{"compound": "CdHg4Se5", "space_group": "No. 82", "method": "revTPSS", "cell volume [Å³]": 596.4, "number of formula units Z": 2, "volume per atom [Å³]": 29.82}
{"compound": "lithium zinc vanadate", "space_group": "No. 91", "method": "PBE+U", "cell volume [Å³]": 294.3, "number of atoms in the cell": 28, "volume per atom [Å³]": 10.51}
{"compound": "Na2PtC2", "space_group": "No. 164", "method": "r2SCAN meta-GGA", "volume of the conventional unit cell [Å³]": 90.35, "number of formula units Z": 1, "volume per atom [Å³]": 18.07}
{"compound": "TiSeTe", "space_group": "No. 11", "method": "rev-vdW-DF2", "unit-cell volume (6 atoms) [Å³]": 145.6}
{"compound": "B5P2As2Sb", "space_group": "No. 119", "method": "DFT (PBEsol)", "cell volume V [Å³]": 271.0, "number of formula units Z": 2}
{"compound": "GaAlBP3", "space_group": "No. 44", "method": "DFT (PBEsol)", "cell volume V [Å³]": 205.4, "number of formula units Z": 2, "volume per atom [Å³]": 17.12}
{"compound": "Ta3CoB3", "space_group": "No. 63", "method": "r2SCAN meta-GGA", "cell volume [Å³]": 308.3, "number of formula units Z": 4}
{"compound": "gallium orthovanadate", "space_group": "No. 65", "method": "DFT (PBE)", "unit cell volume (Z = 2) [Å³]": 123.6}
{"compound": "Rb2NaScBi2", "space_group": "No. 72", "method": "r2SCAN+rVV10", "cell volume (Z = 4) [Å³]": 910.1}
{"compound": "BaPtInGe2", "space_group": "No. 107", "method": "DFT-LDA", "unit cell volume (Z = 2) [Å³]": 223.2, "volume per atom [Å³]": 22.32}
{"compound": "Fe2CrTi2O8", "space_group": "No. 7", "method": "r2SCAN+U", "volume of the conventional unit cell (Z = 2) [Å³]": 268.6}
{"compound": "InGa4AsSb4", "space_group": "No. 160", "method": "DFT (PBE)", "cell volume V (hexagonal axes) [Å³]": 900.5, "number of formula units Z": 3}